Calculated properties

Ag1 Yb1 (Pm-3m, no. 221), (110) slab, top layer Ag1 Yb1, then Ag1 Yb1 by r²SCAN -> WF 3.04 eV
cubic Laves phase NbCr2, (100) slab, top layer 2 Cr, then Nb by r²SCAN -> WF 4.05 eV
Zr3TiBi2 (Immm), (101) surface, ending in Zr over Ti by r²SCAN -> WF 3.33 eV
MgPt5P (P4/mmm), (113) surface by r²SCAN -> WF 5.14 eV
ordered MgZr0.5Ti0.5 (P4mm, no. 99), (110) slab, thickness t = 10.5 Å by r²SCAN -> WF 3.52 eV
As2 Cr1 Ti1 (P-3m1, no. 164), (0001) slab, top layer 2 Cr, then As by r²SCAN -> WF 4.05 eV
Co4 Fe5 Ge1 (C2/m, no. 12), (31-2) slab by r²SCAN -> WF 4.80 eV
NaCl-type SnSb, (110) slab, top layer SnSb, then SnSb by r²SCAN+rVV10 -> WF 4.55 eV